Ti3NbPdPt (space group I4/mmm)
functional: DFT-r2SCAN
cell volume: 386.4 Å³
number of formula units Z: 4
volume per atom: 16.10 Å³

zinc-blende cadmium sulfide
functional: DFT-PBE
cell volume (Z = 4): 209.2 Å³

YSc2N3 (space group P21/m)
functional: DFT-HSE06
cell volume: 148.7 Å³
number of atoms in the cell: 12

La2Cr2O3S2 (space group I4/mmm)
functional: PET-OMat-S (machine-learned potential)
remark: not the ground state
cell volume (Z = 2): 307.6 Å³

C3Si (space group P3m1)
functional: PBE+D3
cell volume: 32.34 Å³
number of formula units Z: 1

intermetallic Ni3Pb (space group I4/mmm)
functional: PET-OMat-S (machine-learned potential)
cell volume: 109.7 Å³
number of atoms in the cell: 8
volume per atom: 13.71 Å³

Sm2PtGe3 (samarium platinum germanide) (space group Pmm2)
functional: DFT-r2SCAN
cell volume (6 atoms): 129.7 Å³

InAlTe3 (indium aluminum telluride) (space group P6_3/mmc)
functional: DFT (LDA)
cell volume (10 atoms): 303.2 Å³

CsDyZnTe3 (cesium dysprosium zinc telluride) (space group Cmcm)
functional: BEEF-vdW
cell volume (Z = 4): 917.5 Å³

Sn3Se2Br2 (space group P2_1/m)
functional: DFT-r2SCAN
cell volume: 435.7 Å³
number of formula units Z: 2
volume per atom: 31.12 Å³

intermetallic Ni3PdPt4Pb4 (space group Cm)
functional: DFT-PBEsol
remark: doubtful: it relaxed to a cell whose proportions differ from the given one's by over 8%
cell volume: 414.9 Å³
number of atoms in the cell: 24
volume per atom: 17.29 Å³

BaCaMnS3 (barium calcium manganese sulfide) (space group Cmcm)
functional: r2SCAN+rVV10
cell volume: 590.2 Å³
number of atoms in the cell: 24
volume per atom: 24.59 Å³

Cu2CeYSe4 (space group C2/m)
functional: DFT-PBEsol
cell volume (Z = 2): 371.1 Å³

InGaAsP (space group Pm)
functional: PET-OMat-S (machine-learned potential)
cell volume: 200.3 Å³
number of formula units Z: 2
volume per atom: 25.04 Å³

Ag2InGaTe4 (silver indium gallium telluride) (space group I-42m)
functional: PET-OMat-S (machine-learned potential)
cell volume: 533.9 Å³
number of formula units Z: 2

In2AlBP4 (space group Cm)
functional: DFT-PBEsol
cell volume (Z = 2): 322.2 Å³

Tl2PS3 (space group P-1)
functional: r2SCAN+rVV10
cell volume: 322.7 Å³
number of atoms in the cell: 12
volume per atom: 26.89 Å³

TiV4Mo (space group Cmmm)
functional: DFT-PBEsol
cell volume: 166.0 Å³
number of atoms in the cell: 12
volume per atom: 13.84 Å³

VFeBeGa (space group F-43m)
functional: DFT-r2SCAN
cell volume (16 atoms): 180.0 Å³

Cu3P (space group P-3m1)
functional: DFT-PBEsol
cell volume (8 atoms): 98.44 Å³
volume per atom: 12.30 Å³

TlCuS (thallium copper sulfide) (space group P4/nmm)
functional: DFT (LDA)
cell volume (6 atoms): 115.1 Å³

intermetallic Ti2Fe2In (space group P4/mbm)
functional: DFT-r2SCAN
remark: doubtful
cell volume: 155.9 Å³
number of formula units Z: 2

AuCu7In4 (space group P-3m1)
functional: DFT-r2SCAN
cell volume: 184.7 Å³
number of atoms in the cell: 12

Pb3Hf2TiO9 (lead hafnium titanium oxide) (space group Cm)
functional: DFT-PBE
cell volume (Z = 2): 419.6 Å³